First-principles data

PET-OMAD-S (machine-learned potential) gives orthorhombic CuSe (Cmcm, #63) a conventional cell volume (24 atoms) of 455.8 Å³ and a volume per atom of 18.99 Å³.

r2SCAN meta-GGA predicts that Y5NiS4 (C2/m) has a conventional cell volume (20 atoms) of 429.8 Å³.